Simulation summary

| formula | symmetry | theory | remark | E$_{form}$ [eV per atom] |
|---|---|---|---|---|
| triclinic C$_{4}$H$_{11}$B$_{10}$ClNO$_{3}$Re | P1 | r²SCAN+rVV10 | - | -0.25 |
| Hf3Mn2Co | P4/mmm | revTPSS | - | -0.27 |
| monoclinic Mn$_{2}$TiS$_{4}$ (manganese titanium sulfide) | Cm | r²SCAN | - | -1.24 |
| trigonal InGeSbTe$_{3}$ | P3m1 | vdW-DF3-opt1 | - | -0.15 |
| monoclinic NaTl$_{2}$GaI$_{4}$ (sodium thallium gallium iodide) | P2/m | r²SCAN+rVV10 | - | -0.78 |
| orthorhombic Mg-Fe-Rh compound Mg$_{3}$FeRh$_{4}$ | Pmmm | r²SCAN | - | -0.43 |
| monoclinic Sb$_{2}$AsP | Pm | r²SCAN+rVV10 | - | 0.04 |
| orthorhombic KSnO(PO$_{4}$) | Pna2$_{1}$ | r²SCAN | - | -2.28 |
| monoclinic Ba$_{2}$Zn$_{2}$PSbO | Cm | LDA | doubtful: it includes the strain energy of another functional's geometry | -1.26 |
| cubic Y$_{6}$MnS$_{8}$ (yttrium manganese sulfide) | Fm$\bar{3}$m | r²SCAN | - | -2.19 |
| monoclinic La-Cu-Zn compound La$_{3}$Cu$_{2}$Zn$_{4}$ | C2/m | AM05 | doubtful: it includes the strain energy of another functional's geometry | -0.21 |
| trigonal In$_{2}$Al$_{4}$PSb$_{5}$ | P3m1 | vdW-DF-cx | doubtful: it includes the strain energy of another functional's geometry | -0.10 |
| orthorhombic Mn$_{2}$CoB$_{2}$ (manganese cobalt boride) | Cmmm | r²SCAN | - | -0.37 |
| Mg3CrO6 | R3 | r²SCAN | - | -2.38 |
| orthorhombic Rb$_{2}$CuHgCl$_{5}$ (rubidium copper mercury chloride) | Cmc2$_{1}$ | r²SCAN+rVV10 | - | -1.45 |
| orthorhombic Rb$_{3}$SbS$_{4}$ | Pnma | r²SCAN+rVV10 | - | -1.09 |
| orthorhombic MnGaAlTe$_{3}$Se | Pmn2$_{1}$ | r²SCANh | - | -0.66 |
| Ba2Sn3PbO6 | P1 | BEEF-vdW | - | -1.88 |
| monoclinic CuC$_{32}$N$_{8}$Cl$_{16}$ | C2/m | r²SCAN+rVV10 | - | 0.00 |
| Sr2IrGaO6 | C2/m | rMS-RPBEl | doubtful: it includes the strain energy of another functional's geometry | -1.71 |
| trigonal Ba-Rh-Ag compound Ba$_{14}$Rh$_{3}$Ag$_{6}$ | P3m1 | r²SCAN | - | -0.20 |
| trigonal TiNbC (titanium niobium carbide) | P3m1 | r²SCAN | - | -0.63 |
| monoclinic Sr$_{2}$Mg(BO$_{3}$)$_{2}$ | C2/m | r²SCAN | - | -3.06 |
| tetragonal CdMoPoO$_{6}$ | P$\bar{4}$2$_{1}$m | r²SCAN+rVV10 | - | -1.68 |
| Sn2TeSe3 | Pmn21 | r²SCAN+rVV10 | - | -0.35 |
| cubic Ta-V-W-Re compound TaVWRe | F$\bar{4}$3m | r²SCAN | - | -0.25 |
| orthorhombic Cu$_{2}$Cr$_{2}$O$_{7}$ (copper chromium oxide) | Fdd2 | r²SCAN+U | - | -1.41 |
| CH2O2F2·HF | P-1 | r²SCAN+rVV10 | - | -1.50 |
| YGa3N4 | I-42m | r²SCAN | - | -0.79 |
| lacunar spinel GaNb$_{4}$S$_{8}$ | - | HSE06+D3 | - | -1.17 |
| trigonal Ba-Cu-Au compound Ba$_{6}$CuAu | P$\bar{3}$1c | r²SCAN | - | -0.21 |
| monoclinic Zr$_{5}$As$_{2}$Te$_{4}$ | C2/m | r²SCAN+rVV10 | - | -1.19 |